an independent-particle absorption spectrum (r²SCAN+rVV10, shifted to HSE06's gap) run on CuK5Sb2 (P63/mmc, no. 194) finished: theoretical maximum solar cell efficiency for a film 50 nm thick = 10.7 %, birefringence at 589 nm = 1.619, n at 589 nm = 3.36, calculated absorption onset relative to the band gap = 0.64 eV
r²SCAN with independent particles and HSE06's gap run on SrGeTeS (Pmn21, no. 31) finished: theoretical maximum solar cell efficiency for a film 50 nm thick = 27.9 %